formula  symmetry  functional  remark  result
Fe5Ge  P-3m1  r²SCAN+SOC  -  magnetic moment per formula unit 12.96 μB
LiOsF6  R-3  LDA  other calculations of this phase find no net moment  magnetic moment per formula unit 3.00 μB
CuCl3  C2/m  PBE0  not the ground state  total magnetic moment 2.0 μB per formula unit
K2TlBi2F10  Pmmm  r²SCAN  -  total magnetic moment 0.00 μB per formula unit
rocksalt SrO  Fm-3m  r²SCANh  -  total magnetic moment 0.00 μB per formula unit
Nb2NSe2  P-3m1  r²SCAN+D4  -  total magnetic moment 0.00 μB per formula unit
YZrNi2  P2_1/m  r²SCAN  -  magnetic moment 0.00 μB per formula unit
matlockite-type BaHCl  -  vdW-DF-cx  -  magnetic moment 0.00 μB per formula unit